Compound & Symmetry & Functional & Electronic permittivity by r2SCAN \\
\hline
CaCu$_2$S$_2$ & P$\bar{3}$m1, No. 164 & DFT (r2SCAN) & 7.41 \\
CaC$_2$ & P2, No. 3 & DFT (r2SCAN) & 6.30 \\
Hf$_3$SiO$_8$ & P$\bar{4}$3m, No. 215 & DFT (r2SCAN) & 4.41 \\